Calculated properties

formula & space group & method & result \\
\hline
LaFe2Al & R-3m & DFT (r2SCAN) & unit cell volume (hexagonal axes) 238.2 Å³; number of atoms in the cell 12; volume per atom 19.85 Å³ \\
NiSn & P6$_3$/mmc & hybrid DFT (HSE06) & unit cell volume (4 atoms) 67.59 Å³; volume per atom 16.90 Å³ \\
Cs$_2$MoI$_6$ & P-3m1 & DFT (r2SCAN) & unit cell volume (Z = 1) 389.7 Å³ \\
Li$_4$Zn$_3$ & I4/mmm & WC & unit cell volume (Z = 2) 199.8 Å³ \\
GaSb & P42/mnm & MACE-MPA-0 (machine-learned potential) & unit cell volume (Z = 4) 253.9 Å³ \\
CrB-type ZrNi & - & DFT (PBEsol) & unit cell volume (8 atoms) 129.2 Å³ \\
K$_2$CuVSe$_4$ & Fddd & r2SCAN+rVV10 & unit cell volume 1709 Å³; number of atoms in the cell 64 \\
Sc$_2$TcAg & Fm-3m & DFT (r2SCAN) & unit cell volume (16 atoms) 287.5 Å³; volume per atom 17.97 Å³ \\
GeO$_2$ & P6$_4$22 & MACE-MPA-0 (machine-learned potential) & unit cell volume (9 atoms) 150.9 Å³; volume per atom 16.77 Å³ \\
Tl$_2$ReBr$_6$ & Fm-3m & DFT (r2SCAN) & unit cell volume 1123 Å³; number of atoms in the cell 36; volume per atom 31.19 Å³ \\
B$_5$PSe$_2$S$_2$ & P3m1 & r2SCAN+rVV10 & unit cell volume 143.2 Å³; number of formula units Z 1 \\
Hf$_4$CB & I4$_1$md & DFT (PBEsol) & unit cell volume 402.8 Å³; number of atoms in the cell 24 \\
Zr$_2$Ag & I4/mmm & PBE+D3 & unit cell volume (Z = 2) 123.7 Å³ \\
LiGeCl$_3$ & R3m & r2SCAN+rVV10 & unit cell volume (hexagonal axes, 15 atoms) 378.8 Å³; volume per atom 25.25 Å³ \\
NiCuAl$_2$ & P3m1 & hybrid DFT (HSE06) & unit cell volume 53.58 Å³; number of formula units Z 1 \\
NaCl-type RbBr & - & rSCAN & unit cell volume 331.3 Å³; number of formula units Z 4 \\